Simulation summary

When Cu4MnSi2S7 [C2, no. 5] (T = 300 K) is calculated with DFT (r2SCAN), the lattice thermal conductivity (κl) along [100] is 4.8 W/m·K, the lattice thermal conductivity κl in the b direction is 4.2 W/m·K and the phonon thermal conductivity parallel to c is 4.4 W/m·K.

When GaAlN2 [Pmc21] (at 300 K) is calculated with DFT (r2SCAN), the lattice thermal conductivity (κl) along [100] is 160 W/m·K, the lattice thermal conductivity κl in the b direction is 120 W/m·K and the phonon thermal conductivity parallel to c is 120 W/m·K.

When Ca3Si2As4 [C2/c] (at 600 K) is calculated with DFT (r2SCAN), the lattice component of thermal conductivity (κl) is 2.3 W/m·K, the isotope-pure lattice thermal conductivity (LTC) is 2.3 W/m·K, the κ_lat (grain size 100 nm) is 1.7 W/m·K, the phonon thermal diffusivity Dph is 1.3 mm²/s, the constant-volume volumetric heat capacity ρc_v is 1.68 MJ/(m³ K) and the heat-capacity-weighted relative anharmonic linewidth (% of phonon frequency) is 2.3.

We ran r²SCAN+U on MnP2O6 [C2/c] (at 300 K) and found that its lattice component of thermal conductivity (κl) is 1.1 W/m·K, its isotope-pure lattice thermal conductivity (LTC) is 1.1 W/m·K, its κ_lat (grain size 100 nm) is 1.0 W/m·K and its constant-volume volumetric heat capacity ρc_v is 2.10 MJ/(m³ K).

We ran r²SCAN+U on Zn2Mn(PO4)2 [P21/c, no. 14] (T = 600 K) and found that its lattice component of thermal conductivity (κl) is 1.3 W/m·K, its isotope-pure lattice thermal conductivity (LTC) is 1.3 W/m·K, its κ_lat (grain size 100 nm) is 1.2 W/m·K, its phonon thermal diffusivity Dph is 0.44 mm²/s, its constant-volume volumetric heat capacity ρc_v is 2.87 MJ/(m³ K) and its heat-capacity-weighted relative anharmonic linewidth (% of phonon frequency) is 7.8.

We ran r²SCAN+U+rVV10 on manganese tetrafluoride (MnF4) [P21/c, no. 14] (T = 300 K) and found that its lattice component of thermal conductivity (κl) is 2.2 W/m·K, its isotope-pure lattice thermal conductivity (LTC) is 2.2 W/m·K, its κ_lat (grain size 100 nm) is 1.8 W/m·K, its phonon thermal diffusivity Dph is 0.79 mm²/s, its constant-volume volumetric heat capacity ρc_v is 2.74 MJ/(m³ K) and its heat-capacity-weighted relative anharmonic linewidth (% of phonon frequency) is 2.2.

When lanthanum vanadate (LaVO4) [P21/c, no. 14] (T = 600 K) is calculated with DFT (r2SCAN), the lattice component of thermal conductivity (κl) is 1.5 W/m·K, the isotope-pure lattice thermal conductivity (LTC) is 1.5 W/m·K, the κ_lat (grain size 100 nm) is 1.4 W/m·K, the phonon thermal diffusivity Dph is 0.54 mm²/s, the constant-volume volumetric heat capacity ρc_v is 2.72 MJ/(m³ K) and the heat-capacity-weighted relative anharmonic linewidth (% of phonon frequency) is 6.2.

We ran r²SCAN+U on Mg2FeSbO6 [R3] (at 300 K) and found that its lattice component of thermal conductivity (κl) is 12 W/m·K, its isotope-pure lattice thermal conductivity (LTC) is 12 W/m·K, its κ_lat (grain size 100 nm) is 6.8 W/m·K, its phonon thermal diffusivity Dph is 4.2 mm²/s, its constant-volume volumetric heat capacity ρc_v is 2.90 MJ/(m³ K) and its heat-capacity-weighted relative anharmonic linewidth (% of phonon frequency) is 1.2.

When Ba3Zn5In2O11 [F-43m, no. 216] (T = 300 K) is calculated with DFT (r2SCAN), the lattice component of thermal conductivity (κl) is 2.9 W/m·K, the isotope-pure lattice thermal conductivity (LTC) is 3.0 W/m·K, the κ_lat (grain size 100 nm) is 1.9 W/m·K, the phonon thermal diffusivity Dph is 1.2 mm²/s, the constant-volume volumetric heat capacity ρc_v is 2.44 MJ/(m³ K) and the heat-capacity-weighted relative anharmonic linewidth (% of phonon frequency) is 2.7.

We ran DFT (r2SCAN) on CaP2S6 [C2/c] (at 300 K) and found that its lattice component of thermal conductivity (κl) is 1.1 W/m·K, its isotope-pure lattice thermal conductivity (LTC) is 1.1 W/m·K, its κ_lat (grain size 100 nm) is 0.99 W/m·K, its phonon thermal diffusivity Dph is 0.76 mm²/s, its constant-volume volumetric heat capacity ρc_v is 1.48 MJ/(m³ K) and its heat-capacity-weighted relative anharmonic linewidth (% of phonon frequency) is 3.6.

We ran DFT (r2SCAN) on LaDy3S6 [P21/m, no. 11] (T = 600 K) and found that its lattice component of thermal conductivity (κl) is 1.7 W/m·K, its isotope-pure lattice thermal conductivity (LTC) is 1.7 W/m·K, its κ_lat (grain size 100 nm) is 1.4 W/m·K, its phonon thermal diffusivity Dph is 1.0 mm²/s, its constant-volume volumetric heat capacity ρc_v is 1.69 MJ/(m³ K) and its heat-capacity-weighted relative anharmonic linewidth (% of phonon frequency) is 3.9.

We ran r²SCAN+U on GaMoO4 [I41md, no. 109] (T = 600 K) and found that its lattice component of thermal conductivity (κl) is 5.9 W/m·K, its isotope-pure lattice thermal conductivity (LTC) is 5.9 W/m·K, its κ_lat (grain size 100 nm) is 4.5 W/m·K, its phonon thermal diffusivity Dph is 1.6 mm²/s, its constant-volume volumetric heat capacity ρc_v is 3.57 MJ/(m³ K) and its heat-capacity-weighted relative anharmonic linewidth (% of phonon frequency) is 4.0.

We ran DFT (r2SCAN) on Cu2CdSiSe3S [Cm, no. 8] (T = 300 K) and found that its lattice component of thermal conductivity (κl) is 3.2 W/m·K, its isotope-pure lattice thermal conductivity (LTC) is 3.2 W/m·K, its κ_lat (grain size 100 nm) is 1.5 W/m·K, its phonon thermal diffusivity Dph is 1.8 mm²/s, its constant-volume volumetric heat capacity ρc_v is 1.78 MJ/(m³ K) and its heat-capacity-weighted relative anharmonic linewidth (% of phonon frequency) is 3.4.

When AlCrSnO6 [P42nm] (at 300 K) is calculated with r²SCAN+U, the lattice component of thermal conductivity (κl) is 10 W/m·K, the isotope-pure lattice thermal conductivity (LTC) is 10 W/m·K, the κ_lat (grain size 100 nm) is 6.4 W/m·K, the phonon thermal diffusivity Dph is 3.4 mm²/s, the constant-volume volumetric heat capacity ρc_v is 2.96 MJ/(m³ K) and the heat-capacity-weighted relative anharmonic linewidth (% of phonon frequency) is 1.7.

We ran r²SCAN+rVV10 on Sr6TeSe3S2 [C2/m, no. 12] (T = 600 K) and found that its lattice component of thermal conductivity (κl) is 2.5 W/m·K, its isotope-pure lattice thermal conductivity (LTC) is 2.5 W/m·K, its κ_lat (grain size 100 nm) is 1.8 W/m·K, its phonon thermal diffusivity Dph is 1.8 mm²/s, its constant-volume volumetric heat capacity ρc_v is 1.35 MJ/(m³ K) and its heat-capacity-weighted relative anharmonic linewidth (% of phonon frequency) is 3.2.

We ran DFT (r2SCAN) on double perovskite Ca2InSbO6 (T = 600 K) and found that its lattice thermal conductivity (κl) along [100] is 2.7 W/m·K, its lattice thermal conductivity κl in the b direction is 2.7 W/m·K and its phonon thermal conductivity parallel to c is 2.8 W/m·K.

When Rh(SO4)F [P-1, no. 2] (T = 600 K) is calculated with DFT (r2SCAN), the lattice component of thermal conductivity (κl) is 3.3 W/m·K, the isotope-pure lattice thermal conductivity (LTC) is 3.3 W/m·K, the κ_lat (grain size 100 nm) is 2.6 W/m·K, the phonon thermal diffusivity Dph is 1.1 mm²/s, the constant-volume volumetric heat capacity ρc_v is 3.07 MJ/(m³ K) and the heat-capacity-weighted relative anharmonic linewidth (% of phonon frequency) is 5.0.

When MgGeF4 [C2, no. 5] (T = 300 K) is calculated with r²SCAN+rVV10, the lattice component of thermal conductivity (κl) is 1.7 W/m·K, the isotope-pure lattice thermal conductivity (LTC) is 1.7 W/m·K, the κ_lat (grain size 100 nm) is 1.5 W/m·K, the phonon thermal diffusivity Dph is 0.67 mm²/s, the constant-volume volumetric heat capacity ρc_v is 2.54 MJ/(m³ K) and the heat-capacity-weighted relative anharmonic linewidth (% of phonon frequency) is 3.9.

When Sr6InCr(BO3)6 [R-3, no. 148] (T = 600 K) is calculated with r²SCAN+U, the lattice component of thermal conductivity (κl) is 1.6 W/m·K, the isotope-pure lattice thermal conductivity (LTC) is 1.6 W/m·K, the κ_lat (grain size 100 nm) is 1.4 W/m·K, the phonon thermal diffusivity Dph is 0.53 mm²/s, the constant-volume volumetric heat capacity ρc_v is 2.98 MJ/(m³ K) and the heat-capacity-weighted relative anharmonic linewidth (% of phonon frequency) is 4.6.

When Y2MnO4(AsO4) [I-4m2, no. 119] (T = 300 K) is calculated with r²SCAN+U, the lattice component of thermal conductivity (κl) is 11 W/m·K, the isotope-pure lattice thermal conductivity (LTC) is 11 W/m·K, the κ_lat (grain size 100 nm) is 7.0 W/m·K, the phonon thermal diffusivity Dph is 4.5 mm²/s, the constant-volume volumetric heat capacity ρc_v is 2.35 MJ/(m³ K) and the heat-capacity-weighted relative anharmonic linewidth (% of phonon frequency) is 1.5.

We ran DFT (r2SCAN) on Cu3TaTe2S2 [Cmm2, no. 35] (T = 600 K) and found that its lattice thermal conductivity (κl) along [100] is 2.3 W/m·K, its lattice thermal conductivity κl in the b direction is 2.2 W/m·K and its phonon thermal conductivity parallel to c is 1.9 W/m·K.

We ran DFT (r2SCAN) on SrHfGe2O7 [C2, no. 5] (T = 600 K) and found that its lattice component of thermal conductivity (κl) is 1.8 W/m·K, its isotope-pure lattice thermal conductivity (LTC) is 1.8 W/m·K, its κ_lat (grain size 100 nm) is 1.6 W/m·K, its phonon thermal diffusivity Dph is 0.65 mm²/s, its constant-volume volumetric heat capacity ρc_v is 2.74 MJ/(m³ K) and its heat-capacity-weighted relative anharmonic linewidth (% of phonon frequency) is 6.0.

When YScSe3 [R3, no. 146] (T = 600 K) is calculated with r²SCAN+rVV10, the lattice component of thermal conductivity (κl) is 1.7 W/m·K, the isotope-pure lattice thermal conductivity (LTC) is 1.7 W/m·K, the κ_lat (grain size 100 nm) is 1.3 W/m·K, the phonon thermal diffusivity Dph is 1.1 mm²/s, the constant-volume volumetric heat capacity ρc_v is 1.54 MJ/(m³ K) and the heat-capacity-weighted relative anharmonic linewidth (% of phonon frequency) is 3.4.

When AsPO5 [P212121] (at 300 K) is calculated with DFT (r2SCAN), the lattice component of thermal conductivity (κl) is 9.5 W/m·K, the isotope-pure lattice thermal conductivity (LTC) is 9.5 W/m·K, the κ_lat (grain size 100 nm) is 6.1 W/m·K, the phonon thermal diffusivity Dph is 4.2 mm²/s, the constant-volume volumetric heat capacity ρc_v is 2.27 MJ/(m³ K) and the heat-capacity-weighted relative anharmonic linewidth (% of phonon frequency) is 0.97.